First-principles data

DFT (r2SCAN) predicts that potassium tantalum fluoride (K$_{3}$TaF$_{8}$) (space group P6$_{3}$mc) has a highest thickness-shear piezoelectric coupling K² of 4.6 %, a max. e31,f (clamped film) of 0.26 C/m2 and a maximum piezoelectric energy-harvesting figure of merit (FOM) of 1.2 GPa. DFT (r2SCAN) gives lanthanum manganese zinc nitride (La$_{2}$MnZnN) (space group P4/mmm) a ħω_p of 2.72 eV, a √⟨v_F²⟩ of 4.67 ×10⁵ m/s, a bulk resistivity × electron mean free path of 32.2 ×10⁻¹⁶ Ω m², a minimum plasma frequency of 2.32 eV, a Drude plasma energy (maximum over directions) of 2.90 eV and a resistivity × MFP along the best axis of 28.5 ×10⁻¹⁶ Ω m². r2SCAN+U gives the (010) surface of SrNi2(PO4)2 (space group P-1) (ending in NiO over O, O, P and O) a Δz of surface O (positive away from the slab center) of -0.05 Å and a Δz of surface Ni (positive away from the slab center) of -0.51 Å. Boltzmann transport at a constant relaxation time (r2SCAN's bands fitted to HSE06's, with spin-orbit coupling) predicts that As2Te3 (space group P21/c) (temperature: 300, bands: hse06, doping: 19) has a Seebeck coefficient at 300 K and an electron concentration of 10¹⁹ cm⁻³ in the constant relaxation time approximation of -359 uV/K, a conductivity effective mass m*$_{c}$ for 10¹⁹ cm⁻³ n-type doping at 300 K of 0.49 m0, a N$_{v}$*K* for 10¹⁹ electrons/cm³ at T = 300 K of 5.9, a doping-optimized n-type power factor at 300 K for a 10 fs scattering time of 16.2 μW/(cm K²), a peak thermoelectric power factor (PF) for electrons along the most favorable axis at 300 K with a constant relaxation time of 10 fs of 25.1 μW/(cm K²) and a thermoelectric power factor (PF) anisotropy ratio, best/worst axis, with electron doping optimized for the best axis (T = 300 K) of 2.2. DFT (r2SCAN) predicts that intermetallic Zr$_{4}$PdCu$_{3}$ (space group Pmm2) has a zirconium 4d density of states at the Fermi energy per eV per zirconium atom of 1.06, a palladium 4d density of states at the Fermi energy per eV per palladium atom of 0.17 and a copper 3d density of states at the Fermi energy per eV per copper atom of 0.12. hybrid DFT (HSE06) gives intermetallic HfTa$_{2}$Nb$_{2}$ (space group C2/m) a frequency of the lowest Γ-point optical mode (negative values denote imaginary frequencies) of 27.07 1/cm. DFT (r2SCAN) gives ordered Sn$_{1.5}$Ge$_{3.5}$C (space group Cm) a mass per unit volume of 5.881 g cm⁻³, an average nearest-neighbour interatomic distance of 2.265 Å, an a of 15.78 Å, a unit-cell edge length b of 3.315 Å, a unit cell dimension c of 9.636 Å and a ∠(a, c) of the conventional cell of 95.53 °. DFT (r2SCAN) predicts that intermetallic Ti$_{3}$RhIr$_{2}$ (space group Cmmm) has a compression modulus of 232 GPa. DFT-PBEsol predicts that CsCl-type TiCo has an average DOS within approximately ±0.4 eV of the Fermi level of 1.133 states/eV per atom, a spin polarisation near the Fermi level of 11.89 % and a maximum atom-resolved spin moment of 0.768 μB. DFT (r2SCAN) gives Pd6Te (space group R-3m) a first-neighbor distance r(Pd–Pd) of 2.58 Å and a nearest-neighbour bond length d(Pd–Te) of 2.69 Å. DFT (r2SCAN) gives cesium silver indium fluoride (CsAgInF$_{6}$) (space group Imma) a 5p orbital population per Cs atom (occupied states) of 6.0, a Cs 5p-band center vs. VBM (occupied states) of -6.27 eV, a 4d orbital population per Ag atom (occupied states) of 9.3, an Ag 4d-band center vs. VBM (occupied states) of -2.34 eV, a 5s orbital population per In atom (occupied states) of 0.4 and an In 5s-band center vs. VBM (occupied states) of -5.66 eV. HSE06 + SOC predicts that conduction electrons in GeO (space group Pmn2$_{1}$) has a peak thermoelectric power factor per relaxation time at 300 K of 13 ×10¹⁰ W/(m K² s), a peak thermoelectric power factor per relaxation time at 600 K of 33 ×10¹⁰ W/(m K² s) and a peak thermoelectric power factor per relaxation time at 900 K of 58 ×10¹⁰ W/(m K² s).